DFT results

When MgYIr4 (F-43m) is calculated with DFT-PBEsol, the Drude plasma energy ħω_p averaged over directions is 3.410 eV, the bulk resistivity × MFP, directional mean is 13.29 10⁻¹⁶ Ω m², the Voigt-Reuss-Hill Poisson ratio ν_VRH is 0.353, the longitudinal wave speed cL in a polycrystal is 4.626 km s⁻¹, the transverse acoustic velocity vT in polycrystalline form is 2.205 km s⁻¹ and the Debye temperature derived from elastic moduli is 287.8 K.